Computed values

| compound | symmetry | system | method | remark | result |
|---|---|---|---|---|---|
| Cu2Au | Pnma, orthorhombic | - | r2SCAN | - | mean interband ε2 from 800 to 2500 nm 16 |
| Nb3B2 | P4/mbm | (100) surface | r2SCAN | - | surface energy 3.29 J/m² |
| NaScAs2O7 | C2 | neutral O vacancy (site 2 of 4), 33-atom cell, from the pure elements | PBEsol | - | defect formation energy 2.33 eV |
| Ti5Ir6Al | Immm, orthorhombic | - | r2SCAN | - | mean Bader basin volume (Ti) 8.9 Å³; mean Bader basin volume (Ir) 21.1 Å³; mean Bader basin volume (Al) 4.6 Å³ |
| K2F3 | Imma, orthorhombic | - | r2SCAN | - | electron mass (along c) 3.0 m_e; electron mass (along a) 16 m_e |
| Mg6Pt5Au | Cmmm, orthorhombic | - | r2SCAN | - | width of hyperbolic range 0.00 eV; mean interband ε2 from 800 to 2500 nm 22 |
| Ac3Al2MoO9 | P-3m1, trigonal | - | r²SCAN+U shifted to the HSE06 gap | - | refractive index at long wavelengths 2.13; electronic permittivity 4.54; refractive index at 589 nm 2.18; birefringence at long wavelengths 0.005; birefringence at 589 nm 0.007; Abbe number 33 |
| NbTeBr3 | P2/c, monoclinic | neutral bromine vacancy (site 1 of 3), relative to the pure elements, supercell of 40 atoms | r2SCAN | doubtful: it includes the strain energy of another functional's geometry | defect formation energy 2.47 eV |
| Hg2AtBr3 | Cm, monoclinic | - | r²SCAN+D3(BJ) | doubtful | hole mass (harmonic mean over directions) 1.038 m_e |
| amorphous Si56Al22Zr22 oxynitride with 22% N | - | - | r²SCAN+rVV10 | a learned potential made the glass | density 3.39 g/cm³ |
| film of Cu2As on α-Ga2O3 (0001) | - | - | r2SCAN | - | interface energy 1.15 J/m² |
| AcCdSi | Imma, orthorhombic | - | r2SCAN | - | permittivity at 633 nm (ε1) 3.3; permittivity at 633 nm (ε2) 20 |
| Ba2Pd4GeBi3 | P-4m2 | - | r²SCAN+rVV10 | - | electrons per atom (filled shells, Ge 4p) 2.9; band centre from the Fermi level (filled shells, Ge 4p) -2.52 eV; electrons per atom (filled shells, Bi 6s) 1.7; band centre from the Fermi level (filled shells, Bi 6s) -11.19 eV; electrons per atom (filled shells, Bi 6p) 3.7; band centre from the Fermi level (filled shells, Bi 6p) -2.89 eV |
| MgRh2IrO6 | R3, rhombohedral | - | r2SCAN | - | mean Bader basin volume (Mg) 4.6 Å³; mean Bader basin volume (Rh) 11.9 Å³; mean Bader basin volume (Ir) 12.0 Å³; mean Bader basin volume (O) 10.8 Å³ |
| NaSrPd4 | F-43m, cubic | - | r2SCAN | - | field gradient Vzz (Na) 0.00 ×10²¹ V/m²; field gradient Vzz (Sr) 0.00 ×10²¹ V/m²; field gradient Vzz (Pd) -7.96 ×10²¹ V/m²; field gradient's asymmetry (Pd) 0.00; quadrupole coupling size (Pd) 127 MHz; highest NQR line (Pd) 38.1 MHz |
| Fr2MgH4 | I4/mmm, tetragonal | - | PBEsol | - | volume 19.5 Å³ per atom |
| FeNi4Pt | C2/m, monoclinic | - | r2SCAN | - | states at Fermi level with spin-orbit coupling 0.62 per eV per atom; cohesive energy with spin-orbit coupling 4.81 eV/atom |
| La3Ni2Ge4 | C2/m | - | r2SCAN | - | interband ε2 (0.5 eV) 42; interband ε2 (0.75 eV) 40; interband ε2 (1 eV) 30; interband ε2 (1.25 eV) 17; interband ε2 (1.5 eV) 15; interband ε2 (2 eV) 13 |
| TiIrCoAl | F-43m, cubic | - | PBEsol+DMFT | - | largest lasting moment of a d shell in the paramagnet 0.709 μB; largest instantaneous moment of a d shell 1.544 μB; mass enhancement of the quasiparticles 2.210 |
| Rb2AuNpO6 | I4/mmm | - | r2SCAN | - | field gradient Vzz (Rb) -1.00 ×10²¹ V/m²; field gradient's asymmetry (Rb) 0.00; quadrupole coupling size (Rb) 3.22 MHz; highest NQR line (Rb) 1.61 MHz; field gradient Vzz (Np) 84.8 ×10²¹ V/m²; field gradient's asymmetry (Np) 0.00 |
| ScRuPdGa | F-43m, cubic | - | r2SCAN | - | interband ε2 (3 eV) 14; interband ε2 (5 eV) 12 |
| InAs/InAsP (18.75% P) heterojunction, strained to GaSb (110) | - | - | HSE06 + SOC | - | electron barrier from the first layer into the second 0.056 eV; hole barrier from the first layer into the second 0.051 eV; calculated first layer's gap 0.253 eV; calculated second layer's gap 0.360 eV |
| SrMg4O5 | C2/m | +1.5% biaxial strain in the (001) plane | PBEsol | - | hole mass (harmonic mean over directions) 0.873 m_e; energy relative to the unstrained cell 2.975 meV/atom; mean in-plane stress, positive in tension 2.866 GPa |
| SrAl2S4 (strontium thioaluminate) | Fddd, orthorhombic | negative charge carriers (e⁻) | r²SCAN + SOC | - | Seebeck coefficient at 600 K (doping 1e+18 per cm³) -594 μV/K; Seebeck coefficient at 600 K (doping 1e+19 per cm³) -398 μV/K; Seebeck coefficient at 600 K (doping 1e+20 per cm³) -214 μV/K; Seebeck coefficient at 600 K (doping 1e+21 per cm³) -60 μV/K |
| Rb2CO3 (dirubidium carbonate) | P21/c, monoclinic | hole-type charge carriers | HSE06 + SOC | The holes are so heavy that they may hop rather than move in bands, which the calculation assumes | Seebeck coefficient at 900 K (doping 1e+18 per cm³) 829 μV/K; Seebeck coefficient at 900 K (doping 1e+19 per cm³) 631 μV/K; Seebeck coefficient at 900 K (doping 1e+20 per cm³) 432 μV/K; Seebeck coefficient at 900 K (doping 1e+21 per cm³) 230 μV/K |
| ordered Ba0.5Sr0.5CuO2 | Amm2, orthorhombic | (100) surface, top layer BaCuO2, then SrCuO2, from the bulk band edges | HSE06 | - | surface electron affinity 0.91 eV |
| KCa2NpO6 | R3, rhombohedral | - | r2SCAN | - | nearest neighbours (Np–O) 2.00 Å; nearest neighbours (Ca–O) 2.28 Å; nearest neighbours (K–O) 2.56 Å |
| P2O5 (phosphorus(V) oxide) | Fdd2, orthorhombic | copper interstitial | r²SCAN with HSE06 band edges | - | zero phonon line (electron capture at charge +2) 5.50 eV; relaxation energy (electron capture at charge +2) 1.17 eV; mean phonon energy (electron capture at charge +2) 83 meV; lower bound on the Huang Rhys factor (electron capture at charge +2) 14.0; classical barrier to nonradiative capture (electron capture at charge +2) 4.02 eV; emission peak if radiative (electron capture at charge +2) 4.33 eV |
| Ru2NiAl3 | Cmmm, orthorhombic | - | LDA | - | density of states within about 0.2 eV of the Fermi level 0.262 states/eV per atom |
| Co10Ni5Pt | Immm | - | N12 | - | density of states within about 0.4 eV of the Fermi level 1.187 states/eV per atom; spin polarisation near the Fermi level -66.58 %; largest spin moment on one atom 1.633 μB |
| CdInSbTe | R3m, rhombohedral | (11-20) surface | r2SCAN | - | surface energy 0.35 J/m² |
| BiInGa2S6 | C2/c | - | r2SCAN | - | mean phonon frequency (Bi) 77 cm-1; mean phonon frequency (In) 105 cm-1; mean phonon frequency (Ga) 175 cm-1; mean phonon frequency (S) 232 cm-1 |